With r2SCAN, we obtain for aluminium nitride [Fm-3m] (evaluated at temperature T = 300 K) a frequency below which heat is carried (50%) of 217 cm-1 and a frequency below which heat is carried (90%) of 467 cm-1. With r2SCAN, we obtain for Sc4FeIn [C2/c] a hydrostatic bulk modulus of 55.6 GPa. With r2SCAN+rVV10, we obtain for a-Si81H19 (density 2.246 g/cm³) (remark: a learned potential made the glass) a harmonic heat capacity (100 K) of 0.306 J/(g K), a harmonic heat capacity (150 K) of 0.475 J/(g K), a harmonic heat capacity (200 K) of 0.610 J/(g K), a harmonic heat capacity (250 K) of 0.710 J/(g K), a harmonic heat capacity (300 K) of 0.781 J/(g K) and a harmonic heat capacity (400 K) of 0.870 J/(g K). With r2SCAN+rVV10, we obtain for Rb2NpCl4F2 [C2/m] an electron density of states mass of 12 m_e, an effective density of conduction states at 300 K of 1.1e+21 per cm³, a distance to the next conduction band of its spin of 0.00 eV, a distance to the conduction bottom of the other spin of 0.38 eV, a hole mass of 35 m_e and a hole density of states mass of 16 m_e. Calculations on Sc5MoN6 [C2/m] with r2SCAN yield a states at the Fermi level of 0.12 per eV per atom. With PBEsol, we obtain for TiRhAl2 [P4/mmm] a density of states within about 0.2 eV of the Fermi level of 0.677 states/eV per atom, a mean Fermi velocity of 3.349 10⁵ m/s, a shear modulus (Hill average) of 81.43 GPa, a Young's modulus (Hill average) of 206.9 GPa, an elastic constant C11 of 260.1 GPa and an elastic constant C12 of 82.23 GPa. With HSE06, we obtain for Ag2CdGeS4 [I-42m] a theoretical least direct gap of 1.66 eV, a density of 4.72 g/cm³ and an energy above competing phases of 16 meV/atom. Experimentally, Ag2CdGeS4 (orthorhombic, Pmn2_1, Pmn21) has a density of 4.8334 g/cm³ (X-ray density). Experimentally, Ag2CdGeS4 (orthorhombic, Pna2_1, Pna21) has a band gap of 2.32 eV. Calculations on ordered SnS0.25Se0.75 [R-3m] (uniaxial strain ∥ [1-100]: -3.6%) with vdW-DF-C09 yield a lowest optical phonon at the zone centre (negative if imaginary) of 39.11 cm⁻¹. With r2SCAN, we obtain for Ni4Pt5 [P1] a sizes of spin moments (with spin-orbit coupling, Ni) of 0.99 μB, a sizes of spin moments (with spin-orbit coupling, Pt) of 0.30 μB and a net spin moment (with spin-orbit coupling) of 5.11 μB per formula unit. Calculations on Hf4CN2 [I-4m2] with PBEsol yield a lowest optical phonon at the zone centre (negative if imaginary) of 129.3 cm⁻¹. Calculations on ordered LaTe0.75S0.25 [R-3m] with r2SCAN+rVV10 yield an electrons per atom (filled shells, La 5d) of 2.2, an electrons per atom (filled shells, La 4f) of 0.2, a band centre from the Fermi level (filled shells, La 4f) of -2.11 eV, an electrons per atom (filled shells, Te 5s) of 1.6, a band centre from the Fermi level (filled shells, Te 5s) of -12.21 eV and an electrons per atom (filled shells, Te 5p) of 4.4. Calculations on CoRhCl6 [R-3] with r2SCAN+SOC yield a density of states within about 0.2 eV of the Fermi level of 0.632 states/eV per atom, a largest spin moment on one atom of 2.627 μB and a largest orbital moment on one atom, in size of 0.084 μB. Calculations on Na2LiBiMg2O6 [C2/m] with r2SCAN yield an energy above hull of 13 meV/atom, a cohesive energy of 4.25 eV/atom, a density of 5.09 g/cm³ and a formation energy with spin-orbit coupling of -2.002 eV/atom. Calculations on ordered PtSe0.5S0.5 [P-4m2] with r2SCAN yield a vibrational free energy (50 K) of 38 meV/atom, a vibrational free energy (100 K) of 34 meV/atom, a vibrational free energy (200 K) of 16 meV/atom, a vibrational free energy (298 K) of -11 meV/atom, a vibrational free energy (600 K) of -138 meV/atom and a vibrational free energy (1000 K) of -364 meV/atom. With r2SCAN, we obtain for Sr2RhInN [P4/mmm] a mean Bader charge (Sr) of 1.32 e, a mean Bader charge (Rh) of -0.31 e, a mean Bader charge (In) of -1.03 e and a mean Bader charge (N) of -1.30 e. Calculations on In substituting for Rh in WRh3 [P63/mmc] (1 in 18) with HSE03 (remark: doubtful: the average over energy may be far from the value at the Fermi level itself, and can even change the other way) yield a density of states within about 0.4 eV of the Fermi level of 0.550 states/eV per atom. With r2SCAN+rVV10, we obtain for Mn3CrSe8 [R-3m] a states at the Fermi level of 0.27 per eV per atom. With r2SCAN + SOC, we obtain for Ag2AsPSe4 [P1] a undoped conductivity over relaxation time (900 K) of 0.00066 ×10¹⁸ per Ω m s. With r2SCAN+rVV10, we obtain for Rb3CeNp2S6 [C2/m] an effective density of valence states at 300 K of 8.4e+20 per cm³, a distance to the next valence band of its spin of 0.11 eV and a distance to the valence top of the other spin of 2.29 eV. Calculations on K4TlPu3O12 [I4/m] with r2SCAN+U yield an other spins edge below the valence band top of 0.11 eV and an other spins edge above the conduction band bottom of 0.33 eV. Calculations on CaMg7Cu5 [Imm2] with r2SCAN yield a shear modulus of 27.1 GPa, a Young's modulus of 70.8 GPa, a Poisson ratio of 0.31, a density of 3.80 g/cm³, a hydrostatic bulk modulus of 61.1 GPa and a universal anisotropy index of 1.4. Calculations on free carriers (electrons) in strontium oxyorthosilicate [P4/ncc] with HSE06 + SOC yield a Seebeck coefficient at 600 K (doping 1e+18 per cm³) of -469 μV/K, a Seebeck coefficient at 600 K (doping 1e+19 per cm³) of -274 μV/K and a Seebeck coefficient at 600 K (doping 1e+20 per cm³) of -112 μV/K. Calculations on YAl3Ge3 [P63mc] with r2SCAN yield a density of 4.25 g/cm³, a cohesive energy of 4.15 eV/atom and a states at Fermi level of 0.149 per eV per atom. Calculations on GdNiP [P63/mmc] with r2SCAN yield a field gradient Vzz (Ni) of 5.15 ×10²¹ V/m², a field gradient's asymmetry (Ni) of 0.00, a quadrupole coupling size (Ni) of 20.2 MHz, a highest NQR line (Ni) of 10.1 MHz, a field gradient Vzz (P) of -0.60 ×10²¹ V/m² and a field gradient's asymmetry (P) of 0.00. With r2SCAN and r2SCAN+rVV10, we obtain for WMoSe2S2 [P-3m1] an electronic permittivity of 11.8, an ionic permittivity of 0.18, a refractive index of 3.44, a birefringence of 1.381, a reflectance below the gap of 0.302 and an electronic polarisability of 21.7 Å³ per formula unit. Calculations on Ra3Sb2O8 [R-3m] with r2SCAN yield a magnetic moment of 0.00 μB per atom. With r2SCAN, we obtain for Y5MgAl3 [P63/mcm] a formation energy of -0.34 eV per atom. Calculations on Zn30OTe23S6 [P1] with HSEsol yield a theoretical band gap of 1.41 eV. Calculations on C11H8N2 [Fdd2] with r2SCAN+rVV10 yield a mean Bader charge (C) of 0.18 e, a mean Bader charge (H) of 0.09 e and a mean Bader charge (N) of -1.33 e. Calculations on the ThOSe(001) [P4/nmm]/InGaP2(001) [P-4m2] [zincblende (100)] heterojunction with r2SCAN+rVV10 with HSE06 band edges yield a valence offset (film less substrate) of -0.915 eV and a conduction offset (film less substrate) of -1.38 eV. With r2SCAN, we obtain for Sr3Ir2C [C2/c] a plasma frequency of 3.21 eV, a rms Fermi velocity of 4.47 ×10⁵ m/s, a resistivity times mean free path of 23.1 ×10⁻¹⁶ Ω m², a lowest plasma frequency of 1.47 eV, a highest plasma frequency of 5.09 eV and a resistivity times mean free path along best axis of 9.68 ×10⁻¹⁶ Ω m². Calculations on Bi2InCrO6 [P21/c] with r2SCAN+U yield a magnetisation of 0.28 T.